Formula & Symmetry & Method & Result \\
\hline
Pb$_{6}$PoS$_{5}$ & C2/m, #12 & r²SCAN+rVV10 & volume of the unit cell (Z = 2) 668.6 Å³ \\
ordered Cd$_{0.625}$Zn$_{0.375}$S$_{0.875}$Te$_{0.125}$ & Cm, #8 & DFT-HSE06 & unit cell volume (32 atoms) 778.5 Å³; volume per atom 24.33 Å³ \\